We ran r2SCAN on orthorhombic LaCoO3 (Pnma) and found that its unit cell volume is 227.8 Å³, its number of formula units Z is 4 and its volume per atom is 11.39 Å³.